[r2SCAN meta-GGA] Mg2HfIn3 (Cmmm) (remark: metallic, and in good metals electrons carry most of the heat): B/G = 1.68, longitudinal elastic wave velocity (vl) = 4.13 km/s, speed of sound (transverse waves) = 2.38 km/s, Debye velocity = 2.64 km/s, θD = 283 K, minimum lattice thermal conductivity = 0.64 W m-1 K-1
[r2SCAN meta-GGA] Ba6PtZn (#163): absolute value of the nuclear quadrupole coupling constant of zinc = 1.81 MHz, frequency of the uppermost Zn NQR line = 0.542 MHz
[r2SCAN meta-GGA] Sr3Ga4Si2 (C2/m): formation enthalpy = -0.59 eV per atom
[r2SCAN+D3(BJ)] Mg5S4Te (#119): direction-averaged hole mass mh (harmonic mean) = 0.626 m_e